Calculated properties

We ran r2SCAN+rVV10 on silica(001) [I-42d] (distorted by relaxation) grown on tetragonal tungsten disilicide (001) (remark: this method missed its lab check) and found that its film's out-of-plane static permittivity is 4.09.

When Ni3OPd [Pm-3m, no. 221] is calculated with DFT-r2SCAN, the reflectance dip wavelength is 520 nm and the reflectivity at the dip is 49 %.

We ran DFT-r2SCAN on CrCuO3SSr2 [P4/nmm, no. 129] and found that its energy above the convex hull is 25 meV per atom, its cohesive energy per atom is 5.10 eV per atom and its mass density is 5.27 g/cm^3.

We ran r2SCAN+rVV10 on K2Se6Sr2U [C2/m, no. 12] and found that its energy above the convex hull is 83 meV per atom, its cohesive energy per atom is 4.22 eV per atom, its mass density is 4.40 g/cm^3 and its heat of formation with spin-orbit effects included is -1.700 eV per atom.

When K3MoO4 [Pmn21, no. 31] is calculated with DFT-HSE06, the calculated band gap Eg is 1.52 eV.

We ran DFT-r2SCAN on BaMnSe4Sr2 [Cmcm, no. 63] and found that its average on-site plus induced spin moment μs per Mn is 4.94 μ_B.

We ran DFT-HSE06 on Cd2Mn2SSe3 [P1, no. 1] (uniaxial strain ε = -1.2% along [001]) and found that its electron effective mass is 0.19 m_0.

We ran r2SCAN+rVV10 on C4H10Cl2FeN2 [C2/c, no. 15] and found that its saturation magnetic polarisation Js is 0.24 T.

When CoF2O3W [Cmcm, no. 63] is calculated with DFT-HSE06, the calculated band gap Eg is 3.96 eV.

When electrons in Sc2AlF9 [P-3m1] is calculated with HSE06 + SOC, the maximum S²σ/τ at 300 K is 30 ×10¹⁰ W/(m K² s), the maximum S²σ/τ at 600 K is 39 ×10¹⁰ W/(m K² s) and the maximum S²σ/τ at 900 K is 41 ×10¹⁰ W/(m K² s).

When B4Ca2Ni2Rh3 [Fmmm, no. 69] is calculated with DFT-r2SCAN, the Ca 3d projected DOS at the Fermi level (states/eV per Ca atom) is 0.12, the Ni 3d projected DOS at the Fermi level (states/eV per Ni atom) is 0.66, the Rh 4d projected DOS at the Fermi level (states/eV per Rh atom) is 0.31 and the B 2p projected DOS at the Fermi level (states/eV per B atom) is 0.22.

When holes in Mg2Cd3TeS4 [I-4m2] is calculated with r2SCAN + SOC, the thermoelectric power (TEP) at 900 K with doping of 1e+18 per cubic centimetre is 715 uV/K, the thermoelectric power (TEP) at 900 K with doping of 1e+19 per cubic centimetre is 518 uV/K, the thermoelectric power (TEP) at 900 K with doping of 1e+20 per cubic centimetre is 320 uV/K and the thermoelectric power (TEP) at 900 K with doping of 1e+21 per cubic centimetre is 114 uV/K.

When AgBaCoF6 [P1, no. 1] is calculated with r2SCAN+U, the Vzz at the Co nucleus is 19.7 ×10²¹ V/m², the (Vxx − Vyy)/Vzz at the Co site is 0.08, the Co NQCC (absolute value) is 200 MHz and the frequency of the uppermost Co NQR line is 42.9 MHz.

When Ca2HfZrAs4 [P2/m] is calculated with DFT-r2SCAN, the Vzz at the Hf nucleus is -4.75 ×10²¹ V/m², the (Vxx − Vyy)/Vzz at the Hf site is 0.07, the Hf NQCC (absolute value) is 387 MHz, the frequency of the uppermost Hf NQR line is 82.9 MHz, the Vzz at the Zr nucleus is -2.03 ×10²¹ V/m² and the (Vxx − Vyy)/Vzz at the Zr site is 0.04.

When N5Ta4 [I4/m, no. 87] is calculated with DFT-r2SCAN, the mean atomic volume is 11.2 Å³ per atom.

When Br5KMn [P-1, no. 2] is calculated with r2SCAN+U+rVV10, the energy above the convex hull is 75 meV per atom and the mass density is 3.84 g/cm^3.

When K3SbTe3 [P213, no. 198] is calculated with DFT-HSE06, the electronic part of the relative permittivity (εel) is 4.70, the real part of the refractive index is 2.17, the optical anisotropy Δn is 0.000, the reflectance in the transparent region below the gap is 0.136 and the electronic polarizability is 36.1 Å³ per formula unit.

When ScGaSe2O6F2 [Pm] (on the lattice of LuScSe2O6F2) is calculated with DSH, the calculated minimum direct energy gap is 6.344 eV.

When a WSeTe/platinum ditelluride van der Waals heterostructure is calculated with r2SCAN+rVV10, the areal binding energy is 15.59 meV Å⁻², the separation between the two sheets is 3.912 Å and the interlayer dipole step is -0.141 eV.

When Co9CuSn2 [P-3m1, no. 164] is calculated with DFT-PBEsol, the density of states within about 0.4 eV of the Fermi energy is 1.284 states/eV per atom, the spin polarisation near the Fermi level is -67.14 % and the maximum site-projected spin moment is 1.783 μ_B.

When C16H14N4NiO6S4 [P-1, no. 2] is calculated with r2SCAN+rVV10, the energy above the convex hull is 299 meV per atom, the cohesive energy per atom is 4.87 eV per atom and the mass density is 1.85 g/cm^3.

We ran DFT-HSE06 on lithium niobate [R3, no. 146] and found that its magnetic moment is 0.00 μ_B/atom.

When CaYZn4 [Immm] is calculated with DFT-r2SCAN, the mean atomic volume is 20.5 Å³ per atom.

When FO5V3 [Pmn21, no. 31] is calculated with r2SCAN+U, the saturation magnetic polarisation Js is 0.51 T.

When La2SnZn2 [Cmmm, no. 65] is calculated with DFT-r2SCAN, the Fermi-level density of states is 0.71 per eV per atom.

We ran DFT-HSE06 on Ag2F9K3Zn [C2/m, no. 12] and found that its max. abs. magnetic moment per Ag atom (within atomic spheres) is 0.55 μ_B and its max. abs. magnetic moment per F atom (within atomic spheres) is 0.15 μ_B.

We ran DFT-r2SCAN on Ag2AuGe [C2/c, no. 15] and found that its reflectivity at 450 nm is 66 %, its reflectivity at 550 nm is 72 %, its reflectivity at 633 nm is 73 % and its reflectivity at 650 nm is 73 %.

When As3Fe2Te [Pm, no. 6] is calculated with DFT-r2SCAN, the magnetic moment is 0.01 μ_B/atom.

We ran DFT-r2SCAN on PSbTiZr [P63mc, no. 186] and found that its ħω_p,a is 2.4 eV and its plasma energy along the c axis is 2.1 eV.

We ran DFT-r2SCAN on Al3Cu12Si [P4/mmm, no. 123] and found that its 3d orbital population per Cu atom (occupied states) is 9.7, its centroid of the occupied Cu 3d PDOS (EF = 0) is -3.57 eV, its 3p orbital population per Al atom (occupied states) is 2.7, its centroid of the occupied Al 3p PDOS (EF = 0) is -4.15 eV, its 3p orbital population per Si atom (occupied states) is 3.4 and its centroid of the occupied Si 3p PDOS (EF = 0) is -4.40 eV.

When O12Pa3Rb2U [R-3m, no. 166] is calculated with DFT-r2SCAN, the mean atomic volume is 20.2 Å³ per atom.

When KS2Sm [R-3m, no. 166] is calculated with DFT-HSE06 (remark: 4f levels left out), the calculated minimum direct band gap is 3.75 eV.